Simulation summary

Within r2SCAN+U, SmFeGe2O7 [P21/c] is found to have an average net Bader charge per Sm atom of 2.30 e, an average net Bader charge per Fe atom of 1.95 e, an average net Bader charge per Ge atom of 2.47 e and an average net Bader charge per O atom of -1.31 e.
Within SG4, CsRbLi2Te2 [P4mm] is found to have a static dielectric constant ε0 of 8.7.
ZrAg2 [P6/mmm, hexagonal] was studied in DFT (r2SCAN), where its ε1 at 633 nm equals -7.8 and its absorptive part ε2 of the complex permittivity for 633 nm light equals 35.
VCrFe [P4/nmm, tetragonal] was studied in DFT (r2SCAN) (remark: metallic, and in good metals electrons carry most of the heat), where its B/G ratio equals 1.30, its compressional wave velocity equals 6.20 km/s, its transverse wave speed cT equals 3.82 km/s, its mean sound velocity vm equals 4.21 km/s, its Debye temperature (ΘD) equals 539 K and its minimum lattice thermal conductivity κ_min equals 1.4 W m-1 K-1.